Computed values

GGA-PBE predicts that zirconium nitride in P-6m2 has a unit cell volume of 25.17 Å³, a number of atoms in the cell of 2 and a volume per atom of 12.59 Å³.

r2SCAN+SOC gives BaCaMg in P4/nmm a unit cell volume (6 atoms) of 254.2 Å³ and a volume per atom of 42.36 Å³.

r²SCAN gives Co2SnSe4 in P-42m a unit cell volume (7 atoms) of 172.5 Å³.

r²SCAN predicts that TiTcO4 in C2/m has a unit cell volume of 255.6 Å³ and a number of formula units Z of 4.